Simulation summary

With PET-OMAD-S (machine-learned potential), we obtain for MgLaTl (P-62m, no. 189) a unit cell volume (Z = 3) of 246.0 Å³.
Calculations on CaCl2 (Fm-3m, no. 225) with PET-OMAD-S (machine-learned potential) yield a unit-cell volume of 290.4 Å³ and a number of formula units Z of 4.
Calculations on Na2AsPS4 (P1, no. 1) with DFT (LDA) yield a unit-cell volume (8 atoms) of 168.9 Å³.
With MACE-MPA-0+D3(BJ) (machine-learned potential), we obtain for CHf2O6 (C2, no. 5) a conventional cell volume (18 atoms) of 235.2 Å³.
With r²SCAN+rVV10, we obtain for NaCdBr3 (R-3, no. 148) a conventional cell volume (hexagonal axes) of 852.9 Å³, a number of formula units Z of 6 and a volume per atom of 28.43 Å³.
With DFT-r2SCAN, we obtain for LiAg3O4 (P-43n, no. 218) a unit cell volume of 193.3 Å³ and a number of atoms in the cell of 16.
Calculations on CsBaHgSb (F-43m, no. 216) with DFT-PBEsol yield a volume of the conventional unit cell of 604.0 Å³ and a number of atoms in the cell of 16.
Calculations on Mn4Co8Sn3Si (R-3m) with DFT-r2SCAN yield a cell volume (hexagonal axes, 48 atoms) of 604.4 Å³ and a volume per atom of 12.59 Å³.
Calculations on Hf3Ru3BiAs2 (P3) with DFT-PBEsol yield a volume of the conventional unit cell of 153.7 Å³ and a number of atoms in the cell of 9.
Calculations on SrPtO3 (Cmcm, no. 63) with DFT-PBEsol yield a volume of the unit cell (Z = 4) of 245.4 Å³.
Calculations on chalcopyrite ZnSiAs2 with DFT-HSE06 yield a unit cell volume (Z = 4) of 345.4 Å³.
Calculations on BaCa2Sr3F6 (C2/m, no. 12) with PET-MAD-S 1.6 (machine-learned potential) yield a unit cell volume of 571.9 Å³, a number of formula units Z of 2 and a volume per atom of 23.83 Å³.
With r²SCAN+rVV10, we obtain for Sn5GeTe7 (C2/m) a cell volume V (Z = 4) of 1642 Å³ and a volume per atom of 31.57 Å³.
With DFT-HSE06, we obtain for NbP2 (C2/m, no. 12) a unit-cell volume of 188.8 Å³ and a number of atoms in the cell of 12.
Calculations on Ti3Co4Zn (R-3m, no. 166) with DFT-r2SCAN yield a volume of the conventional unit cell (hexagonal axes, 24 atoms) of 304.3 Å³ and a volume per atom of 12.68 Å³.
Calculations on Ba4TiFeTa2O12 (I4/mmm) with DFT-PBEsol yield a unit cell volume (Z = 2) of 528.4 Å³ and a volume per atom of 13.21 Å³.
With WC, we obtain for SrTiH4 (R-3m, no. 166) a cell volume (hexagonal axes, Z = 3) of 186.5 Å³.
Calculations on Sr2PdSn6 (Cmce, no. 64) with DFT-PBEsol yield a volume of the conventional unit cell (72 atoms) of 1989 Å³ and a volume per atom of 27.62 Å³.
With DFT-r2SCAN, we obtain for LuHf2Pt3Sn2Bi (C2221) a unit cell volume (36 atoms) of 799.9 Å³ and a volume per atom of 22.22 Å³.
With r²SCAN+rVV10, we obtain for Ba2P6O17 (P21, no. 4) a unit cell volume of 691.0 Å³, a number of atoms in the cell of 50 and a volume per atom of 13.82 Å³.
Calculations on Ta3V3N10 (Amm2) with DFT-r2SCAN yield a volume of the conventional unit cell (Z = 2) of 377.0 Å³ and a volume per atom of 11.78 Å³.
With r²SCAN+U, we obtain for Ni3HfO5 (Pmn21, no. 31) a unit cell volume (Z = 2) of 218.3 Å³.
With PBE+D3(BJ), we obtain for NaAgHgTe2 (P-4m2, no. 115) a unit cell volume of 149.3 Å³ and a number of formula units Z of 1.
Calculations on Y2AsN (P4/mmm, no. 123) with vdW-DF2 yield a volume of the unit cell of 85.22 Å³ and a number of formula units Z of 1.